Simulation summary

EAM (force field) run on Fe1 Ni7 Pd4 (P2/m, No. 10) finished: unit cell volume (12 atoms) = 149.8 Å³, volume per atom = 12.49 Å³
PET-OMAD-S (machine-learned potential) run on Bi2 Cd1 (P6/mmm, No. 191) finished: conventional cell volume = 86.35 Å³, number of formula units Z = 1
LDA run on Ca2 Cs1 Rb1 Sb2 (P4mm, No. 99) finished: volume of the conventional unit cell = 232.4 Å³, number of atoms in the cell = 6
Stillinger-Weber (force field) run on CdZnSeTe (R3m) finished: unit cell volume (hexagonal axes) = 334.0 Å³, number of formula units Z = 3
SOGGA run on F2 La1 Lu1 Se2 (Amm2, No. 38) finished: cell volume V = 275.9 Å³, number of formula units Z = 2
SevenNet-l3i5 (machine-learned potential) run on O1 Sc3 Zn1 (Pm-3m, No. 221) finished: volume of the conventional unit cell = 84.22 Å³, number of formula units Z = 1
PBEsol run on HfGeN2 (P-6m2) finished: volume of the conventional unit cell (4 atoms) = 49.03 Å³
r²SCAN run on C5 Hf2 Ta3 (Immm, No. 71) finished: unit-cell volume (Z = 2) = 232.0 Å³
r²SCAN run on Cu2SiSeS2 (Imm2) finished: unit cell volume (12 atoms) = 222.4 Å³, volume per atom = 18.53 Å³
r²SCAN+rVV10 run on Co1 Si1 Ti1 (P-62m, No. 189) finished: unit cell volume = 114.8 Å³, number of formula units Z = 3, volume per atom = 12.75 Å³
LDA run on As4 Ga1 Sb3 (R3m, No. 160) finished: conventional cell volume (hexagonal axes, Z = 3) = 688.1 Å³
r²SCAN+U run on RbNa2MoF6 (Pnnm) finished: cell volume V (Z = 2) = 314.6 Å³
MACE-MPA-0 (machine-learned potential) run on Ag3 Ni1 Rh2 (C2/m, No. 12) finished: volume of the conventional unit cell = 185.3 Å³, number of atoms in the cell = 12
PBEsol run on N2 Na3 O6 P1 (Imm2, No. 44) finished: unit-cell volume (24 atoms) = 342.6 Å³
r²SCAN+rVV10 run on W2S3Se (P-3m1) finished: unit cell volume = 224.8 Å³, number of formula units Z = 2
PBEsol run on K2 O8 Th1 V2 (R-3m, No. 166) finished: unit cell volume (hexagonal axes, 39 atoms) = 575.2 Å³